Computed values

* La2CoCuC (space group P4/mmm): r²SCAN shear modulus 38.6 GPa, Young's modulus 101 GPa, Poisson ratio 0.30, density 6.68 g/cm³, hydrostatic bulk modulus 84.1 GPa, universal anisotropy index 2.6
* LaAgOTe (space group P4/nmm), magnesium substituting for lanthanum, growth conditions giving the lowest defect formation energy: r2SCAN with HSE06 band edges formation energy with Fermi level at valence band top (charge 0) 1.80 eV, formation energy with Fermi level at valence band top (charge -1) 1.82 eV